Calculated properties

## SiTe (space group Cmc2₁)
HSE06+D3 results
computed band-gap energy: 1.1 eV
measured: SiTe (amorphous): optical gap = 1.24 eV (mobility edge to mobility edge transition, pump-probe reflectivity)

## cubic Na3SbSe4 (space group I-43m), at 3 GPa
TASK results
computed band-gap energy: 1.5 eV

## TlBa2LaCu2O7 (space group Pmm2)
DFT-HSE06 results
computed band-gap energy: 2.5 eV

## N₃Ti₄ (space group R3̄m)
SOGGA results
computed band-gap energy: 0.0 eV

## B₇BaCsIr₄N₇Pt₂Te₁₂Tl (space group P3)
DFT-HSE06 results
computed band-gap energy: 0.4 eV

## Cs₃HI₂ (space group P3̄m1)
DFT-HSE06 results
computed band-gap energy: 4.0 eV

## Ga₄MnO₈Zn (space group F4̄3m), +1% biaxial strain in the (111) plane
DFT-r2SCAN results
computed band-gap energy: 1.3 eV

## Br₁₈Cs₆InPb₅ (space group P1̄)
DD-RSH-CAM with r2SCAN's spin-orbit coupling results
computed band-gap energy: 2.5 eV